CsMnP2O8 in C2/m was studied in r2SCAN+U, where its principal EFG component Vzz at the Cs site equals -5.18 ×10²¹ V/m², its EFG asymmetry parameter η at the Cs site equals 0.81, its magnitude of CQ(Cs) equals 0.429 MHz, its frequency of the uppermost Cs NQR line equals 0.086 MHz, its principal EFG component Vzz at the Mn site equals 1.65 ×10²¹ V/m² and its EFG asymmetry parameter η at the Mn site equals 0.99. InLi2Br3 in P-4m2 was studied in r2SCAN+rVV10, where its principal EFG component Vzz at the Li site equals 0.01 ×10²¹ V/m², its EFG asymmetry parameter η at the Li site equals 0.91, its magnitude of CQ(Li) equals 0.0094 MHz, its frequency of the uppermost Li NQR line equals 0.0053 MHz, its principal EFG component Vzz at the In site equals 0.136 ×10²¹ V/m² and its EFG asymmetry parameter η at the In site equals 0.00. Ta2Eu3N6 in I4/mmm was studied in r2SCAN, where its principal EFG component Vzz at the Ta site equals 40.3 ×10²¹ V/m², its EFG asymmetry parameter η at the Ta site equals 0.00, its magnitude of CQ(Ta) equals 3086 MHz and its frequency of the uppermost Ta NQR line equals 661 MHz. Sn2InMnSe4 in P2/m was studied in r2SCAN+rVV10, where its principal EFG component Vzz at the Mn site equals -0.41 ×10²¹ V/m², its EFG asymmetry parameter η at the Mn site equals 0.83, its magnitude of CQ(Mn) equals 3.24 MHz, its frequency of the uppermost Mn NQR line equals 0.881 MHz, its principal EFG component Vzz at the In site equals 1.49 ×10²¹ V/m² and its EFG asymmetry parameter η at the In site equals 0.48.